| compound | symmetry | theory | result |
|---|---|---|---|
| Ni$_{2}$PtAl | P4/mmm | DFT (r2SCAN) | interband contribution to ε$_{2}$ at 0.5 eV 21; interband contribution to ε$_{2}$ at 0.75 eV 39; interband contribution to ε$_{2}$ at 1 eV 53; interband contribution to ε$_{2}$ at 1.25 eV 43; interband contribution to ε$_{2}$ at 1.5 eV 40; interband contribution to ε$_{2}$ at 2 eV 29 |
| Zr$_{5}$CuSn$_{3}$ | P6$_{3}$/mcm | DFT (r2SCAN) | interband contribution to ε$_{2}$ at 3 eV 13; interband contribution to ε$_{2}$ at 5 eV 11 |
| Zr2Pd9Sn | P4/mmm | DFT (r2SCAN) | interband contribution to ε$_{2}$ at 0.5 eV 8.6; interband contribution to ε$_{2}$ at 0.75 eV 31; interband contribution to ε$_{2}$ at 1 eV 34; interband contribution to ε$_{2}$ at 1.25 eV 28; interband contribution to ε$_{2}$ at 1.5 eV 42; interband contribution to ε$_{2}$ at 2 eV 34 |
| NbCr$_{2}$B$_{4}$ | Immm | DFT (r2SCAN) | interband contribution to ε$_{2}$ at 0.5 eV 57; interband contribution to ε$_{2}$ at 0.75 eV 48; interband contribution to ε$_{2}$ at 1 eV 43; interband contribution to ε$_{2}$ at 1.25 eV 36; interband contribution to ε$_{2}$ at 1.5 eV 30; interband contribution to ε$_{2}$ at 2 eV 21 |
| Ca$_{2}$LaMgN | P4/mmm | r2SCAN+rVV10 | interband contribution to ε$_{2}$ at 3 eV 7.8; interband contribution to ε$_{2}$ at 5 eV 3.1 |
| Sc6Sb3As2Se | C2/m | DFT (r2SCAN) | interband contribution to ε$_{2}$ at 0.5 eV 2.3; interband contribution to ε$_{2}$ at 0.75 eV 6.6; interband contribution to ε$_{2}$ at 1 eV 10; interband contribution to ε$_{2}$ at 1.25 eV 11; interband contribution to ε$_{2}$ at 1.5 eV 12; interband contribution to ε$_{2}$ at 2 eV 12 |
| Nb$_{3}$V$_{3}$B$_{4}$ | Amm2 | DFT (r2SCAN) | interband contribution to ε$_{2}$ at 3 eV 18; interband contribution to ε$_{2}$ at 5 eV 13 |
| La2PdZn5 | Cmcm | DFT (r2SCAN) | interband contribution to ε$_{2}$ at 3 eV 10; interband contribution to ε$_{2}$ at 5 eV 7.6 |
| LaFe$_{3}$Al$_{2}$ | P6/mmm | DFT (r2SCAN) | interband contribution to ε$_{2}$ at 0.5 eV 52; interband contribution to ε$_{2}$ at 0.75 eV 37; interband contribution to ε$_{2}$ at 1 eV 31; interband contribution to ε$_{2}$ at 1.25 eV 28; interband contribution to ε$_{2}$ at 1.5 eV 28; interband contribution to ε$_{2}$ at 2 eV 24 |
| La$_{2}$NiPdCu | P2$_{1}$/m | DFT (r2SCAN) | interband contribution to ε$_{2}$ at 0.5 eV 75; interband contribution to ε$_{2}$ at 0.75 eV 51; interband contribution to ε$_{2}$ at 1 eV 33; interband contribution to ε$_{2}$ at 1.25 eV 26; interband contribution to ε$_{2}$ at 1.5 eV 22; interband contribution to ε$_{2}$ at 2 eV 17 |
| Ni$_{2}$RhZn$_{2}$ | C2/m | DFT (r2SCAN) | interband contribution to ε$_{2}$ at 3 eV 11; interband contribution to ε$_{2}$ at 5 eV 8.0 |
| EuPd$_{3}$B | Pm-3m | DFT (r2SCAN) | interband contribution to ε$_{2}$ at 0.5 eV 81; interband contribution to ε$_{2}$ at 0.75 eV 33; interband contribution to ε$_{2}$ at 1 eV 20; interband contribution to ε$_{2}$ at 1.25 eV 14; interband contribution to ε$_{2}$ at 1.5 eV 11; interband contribution to ε$_{2}$ at 2 eV 18 |
| Y$_{2}$Ni$_{2}$Zn | Immm | DFT (r2SCAN) | interband contribution to ε$_{2}$ at 3 eV 13; interband contribution to ε$_{2}$ at 5 eV 4.7 |
| La$_{4}$P$_{3}$O$_{4}$ | Amm2 | DFT (r2SCAN) | interband contribution to ε$_{2}$ at 0.5 eV 0.00; interband contribution to ε$_{2}$ at 0.75 eV 0.10; interband contribution to ε$_{2}$ at 1 eV 0.07; interband contribution to ε$_{2}$ at 1.25 eV 0.07; interband contribution to ε$_{2}$ at 1.5 eV 0.84; interband contribution to ε$_{2}$ at 2 eV 0.92 |
| LiPd2Sn | Fm-3m | DFT (r2SCAN) | interband contribution to ε$_{2}$ at 3 eV 5.8; interband contribution to ε$_{2}$ at 5 eV 5.7 |
| Ba$_{2}$Zn$_{3}$Si | Fmmm | DFT (r2SCAN) | interband contribution to ε$_{2}$ at 0.5 eV 54; interband contribution to ε$_{2}$ at 0.75 eV 54; interband contribution to ε$_{2}$ at 1 eV 29; interband contribution to ε$_{2}$ at 1.25 eV 25; interband contribution to ε$_{2}$ at 1.5 eV 18; interband contribution to ε$_{2}$ at 2 eV 11 |